Simulation summary

## SiHClF6 (P1)
BSE on r2SCAN results
energy of the first Cl K-edge peak below the conduction band minimum (BSE): 8.0 eV